Simulation summary

Co2AlGe2 in P-3m1 by PBEsol+DMFT => electronic heat capacity coefficient γ 4.550 mJ/(mol K²)
Ru$_{2}$Ir$_{9}$Co in P4/mmm by PBEsol+DMFT => electronic heat capacity coefficient γ 29.04 mJ/(mol K²)
MgRu$_{2}$P in Cmcm by PBEsol+DMFT => electronic heat capacity coefficient γ 5.500 mJ/(mol K²)
CoAg$_{2}$Cu$_{3}$ in P-3m1 by PBEsol+DMFT => electronic heat capacity coefficient γ 55.050 mJ/(mol K²)